Calculations on Sc2In3AlN6 in P3m1 with PET-MAD-S 1.6 (machine-learned potential) yield a unit cell volume (12 atoms) of 136.8 Å³ and a volume per atom of 11.40 Å³. Calculations on Cu6GaSb in Pmm2 with r²SCAN yield a unit cell volume of 106.5 Å³ and a number of formula units Z of 1. Calculations on Pb2TaTiO6 in Fm-3m with MACE-MPA-0 (machine-learned potential) yield a unit cell volume of 530.5 Å³, a number of atoms in the cell of 40 and a volume per atom of 13.26 Å³. Calculations on TaRh2 in Cmmm with PBEsol yield a unit cell volume of 176.2 Å³, a number of atoms in the cell of 12 and a volume per atom of 14.68 Å³. With PBE+U, we obtain for Na2Ni2O3F2 in C2 a unit cell volume (Z = 4) of 536.0 Å³. With r²SCAN, we obtain for MgGa2TeO6 in C2/c a unit cell volume (Z = 4) of 479.2 Å³. With PET-OMat-S (machine-learned potential), we obtain for hexagonal Li3P in P63/mmc a unit cell volume of 116.9 Å³, a number of formula units Z of 2 and a volume per atom of 14.61 Å³. With r²SCAN+rVV10, we obtain for Cs2CuAuS2 in C2/m a unit cell volume (12 atoms) of 374.6 Å³ and a volume per atom of 31.22 Å³. With r²SCAN, we obtain for IrAgSi2 in Pmn2_1 a unit cell volume of 122.8 Å³ and a number of atoms in the cell of 8. Calculations on Sr3Rh2Zn in R-3c with r²SCAN yield a unit cell volume (hexagonal axes, 36 atoms) of 995.8 Å³. With r²SCAN, we obtain for RhAl3 in Pmmn a unit cell volume of 114.2 Å³, a number of atoms in the cell of 8 and a volume per atom of 14.28 Å³. With GFN1-xTB (tight binding), we obtain for W2ZrS5Te in P3m1 (remark: doubtful: it relaxed to a cell whose proportions differ from the given one's by over 8%) a unit cell volume of 167.6 Å³ and a number of formula units Z of 1. With r²SCAN, we obtain for CoZn3 in R3 a unit cell volume (hexagonal axes) of 776.4 Å³ and a number of formula units Z of 15. Calculations on TiCu2 in P6_3/mmc with EAM (force field) yield a unit cell volume (Z = 4) of 162.2 Å³ and a volume per atom of 13.52 Å³. With PET-OMat-S (machine-learned potential), we obtain for CuPtInPb in F-43m a unit cell volume of 314.5 Å³ and a number of formula units Z of 4. With r²SCAN, we obtain for LaNiCu2 in R3m a unit cell volume (hexagonal axes, Z = 3) of 215.2 Å³.